Computed values

## Al4 Os3 Ru2 Ti1 (P4/mmm)
r²SCAN results
unit cell volume (10 atoms): 136.3 Å³

## K1 Po2 Sc1 (P6_3/mmc)
PET-MAD-S 1.6 (machine-learned potential) results
unit cell volume: 277.4 Å³
number of formula units Z: 2

## Al3P2As (I-4m2)
GGA-PBE results
unit cell volume: 260.5 Å³
number of atoms in the cell: 12

## Ca2 Pd1 Zn7 (P-4m2)
r²SCAN results
unit cell volume: 184.4 Å³
number of formula units Z: 1

## CaInAlO4 (R3m)
MACE-MPA-0 (machine-learned potential) results
unit cell volume (hexagonal axes): 273.3 Å³
number of atoms in the cell: 21

## Lu2 O6 Ti1 Zn1 (R3)
r²SCAN results
unit cell volume (hexagonal axes): 360.3 Å³
number of formula units Z: 3

## mu-Nb6Co7 (R-3m)
SevenNet-l3i5 (machine-learned potential) results
unit cell volume (hexagonal axes, 39 atoms): 539.9 Å³

## Au4 C3 (R-3m)
GGA-PBEsol results
unit cell volume (hexagonal axes, Z = 3): 296.3 Å³

## Mn3 Ru1 Sc2 Si4 (C222)
GGA-PBEsol results
remark: doubtful: it relaxed to a cell whose proportions differ from the given one's by over 8%
unit cell volume: 290.6 Å³
number of formula units Z: 2

## Zr2PdAu (P4/mmm)
EAM (force field) results
unit cell volume (Z = 1): 81.46 Å³

## As1 Lu2 Sb1 (R-3m)
GGA-PBEsol results
unit cell volume (hexagonal axes): 293.8 Å³
number of formula units Z: 3

## Ga1 Zr2 (I4/mcm)
r2SCANh results
unit cell volume: 244.1 Å³
number of formula units Z: 4

## Al1 As2 Ga2 Sb1 (I-4m2)
PBEsol+D3(BJ) results
unit cell volume (Z = 2): 288.7 Å³

## Ga2 Sn1 Zn2 (P-3m1)
LDA results
unit cell volume: 94.43 Å³
number of formula units Z: 1
volume per atom: 18.89 Å³

## Ta2CuAl (I4/mmm)
BLYP results
unit cell volume (Z = 2): 132.0 Å³
volume per atom: 16.50 Å³

## As1 Cr1 O1 Si1 (Pmc2_1)
r²SCAN results
unit cell volume: 255.5 Å³
number of formula units Z: 4

## Bi2 Co2 Ti1 V1 (P-4m2)
GGA-PBEsol results
unit cell volume: 104.0 Å³
number of formula units Z: 1
volume per atom: 17.33 Å³

## Ta4TiCrFe2 (P4/mmm)
r²SCAN results
remark: doubtful
unit cell volume: 121.0 Å³
number of formula units Z: 1
volume per atom: 15.12 Å³

## O7 Sc2 Zr2 (C2/m)
SevenNet-0 (machine-learned potential) results
unit cell volume (Z = 2): 334.5 Å³

## Cu5 Ru1 (P4/mmm)
r2SCAN+SOC results
unit cell volume: 71.20 Å³
number of atoms in the cell: 6
volume per atom: 11.87 Å³

## Ga2 O6 Sr3 (P1)
r²SCAN results
unit cell volume: 533.6 Å³
number of formula units Z: 3
volume per atom: 16.17 Å³

## K3Sc2V3O12 (C2/c)
r²SCAN results
unit cell volume: 1238 Å³
number of formula units Z: 4

## C1 N3 Nb3 Ta1 (Pmm2)
GGA-PBEsol results
unit cell volume (8 atoms): 86.29 Å³
volume per atom: 10.79 Å³

## HfWMn4 (P-3m1)
MACE-MPA-0 (machine-learned potential) results
unit cell volume (12 atoms): 159.0 Å³

## aragonite-type BaCO3
r²SCAN results
unit cell volume: 305.2 Å³
number of atoms in the cell: 20

## Br1 In1 O4 Sb2 (P4/mmm)
GGA-PBEsol results
unit cell volume (Z = 1): 123.7 Å³

## C2 V1 Zr1 (R-3m)
r²SCAN results
unit cell volume (hexagonal axes, Z = 3): 130.7 Å³

## H1 K1 O1 (P2_1/c)
r²SCAN results
unit cell volume: 163.7 Å³
number of atoms in the cell: 12

## Al1 Ga2 In2 Sb5 (I-4m2)
HSE results
unit cell volume: 627.1 Å³
number of formula units Z: 2
volume per atom: 31.36 Å³

## Pd2 Ru5 (R-3m)
r²SCAN results
unit cell volume (hexagonal axes): 292.3 Å³
number of formula units Z: 3

## Cs3 Er2 Se6 Sm1 (C2/m)
r2SCAN+rVV10 results
unit cell volume: 764.6 Å³
number of atoms in the cell: 24
volume per atom: 31.86 Å³

## Ge1 Si10 Sn3 (R3m)
LDA results
unit cell volume (hexagonal axes): 956.3 Å³
number of formula units Z: 3